Calculated properties

cubic MgHf2S4 in Fd-3m | DFT (r2SCAN) | least plasma energy over polarisations: 3.39 eV | ratio of the second-greatest to the greatest of the three principal plasma energies: 1 | share of sunlight that a flat surface absorbs: 59 % | transmittance of daylight through a film 10 nm thick: 89 % | plasmonic quality −ε1/ε2 at 633 nm: 0.00 | reflectance at 633 nm: 3 %
hexagonal CdB4N4 in P-6m2 | r2SCAN+rVV10 | least plasma energy over polarisations: 0.23 eV | ratio of the second-greatest to the greatest of the three principal plasma energies: 1 | share of sunlight that a flat surface absorbs: 65 % | transmittance of daylight through a film 10 nm thick: 68 % | plasmonic quality −ε1/ε2 at 1550 nm: 4.36 | reflectance at 1550 nm: 64 %